First-principles data

Formula; Space group; System; Theory; Result
rhombohedral Al2W5; R-3m, rhombohedral; -; r2SCAN; calculated bandgap 0.0 eV
LiPt3B; P-62m; -; r2SCAN; "Pt 5d PDOS at E_F (states/eV/Pt atom) 0.39; B 2p PDOS at E_F (states/eV/B atom) 0.17"
orthorhombic MgRhIr2O8; Immm, orthorhombic; -; r2SCAN; bulk modulus 220 GPa
trigonal Te (10-10)/rock-salt NiO (100); -; -; r²SCAN+rVV10 with HSE06 band edges; "valence band discontinuity ΔE_v (positive if higher in the film) 1.33 eV; conduction band discontinuity ΔE_c (positive if higher in the film) -2.88 eV"
BiSiTe3; P-31m; electrons; HSE06 + spin-orbit coupling; "thermoelectric power (TEP) at 900 K with doping of 1e+18 per cubic centimetre -141 μV K⁻¹; thermoelectric power (TEP) at 900 K with doping of 1e+19 per cubic centimetre -237 μV K⁻¹; thermoelectric power (TEP) at 900 K with doping of 1e+20 per cubic centimetre -142 μV K⁻¹"
hexagonal Nb2Fe3Al; P63/mmc, hexagonal; -; PET-OMat-S (machine-learned potential); volume per atom 14 A^3/atom
tetragonal CdIn2PbAs4; I-42m, tetragonal; (213) facet; r²SCAN+rVV10; specific surface energy 0.7 J m⁻²
orthorhombic CaRhIr; Imma, orthorhombic; -; r2SCAN; "Rh 4d PDOS per atom integrated over occupied states 8.5; normalized first moment of the occupied Rh 4d projected density of states about E_F -2.22 eV; Ir 5d PDOS per atom integrated over occupied states 8.1; normalized first moment of the occupied Ir 5d projected density of states about E_F -2.68 eV"